crystal, symmetry, theory, unit cell volume (Z = 4) [Å³]
orthorhombic Rh2InSn3, #42, DFT-PBEsol, 463.4